crystal	symmetry	case	functional	remark	energy of substitution [eV]
Hf3Ta2S3Se7	P3m1	Se-site Cl (Cl_Se) (site 4 of 7), substitution level 1/21	r2SCAN+SOC	doubtful: it includes the strain energy of another functional's geometry	-0.48
KO2Cl	Cmcm	Cl-site Se (Se_Cl), substitution level 1/8	SevenNet-0+D3(BJ) (machine-learned potential)	-	-1.53
W2SnS4Se2	P1	Te substituting for S (site 4 of 4), 1 in 16	PET-OMat-S (machine-learned potential)	doubtful: it includes the strain energy of another functional's geometry	0.65
AgZn2GaO4	I-42m	Ag-site Ca (Ca_Ag), substitution level 1/4	optB88-vdW	doubtful: it includes the strain energy of another functional's geometry	-5.17
Cu2CdGeS3Te	Cm	Pb substituting for Cu, 1 in 8	PBEsol	-	1.07
alpha-TeO2	P41212	Hf substituting for Te, 1 in 8	PBEsol	-	-6.82
Sr4YSe5	I4/m	S substituting for Se (next to 4 Sr and 2 Y), 1 in 15	PET-OMAD-S (machine-learned potential)	-	-0.24
MgLa2Sn9	P4/mmm	Sn-site Ga (Ga_Sn) (site 3 of 4), substitution level 1/18	r2SCAN+D3(BJ)	doubtful: it includes the strain energy of another functional's geometry	0.20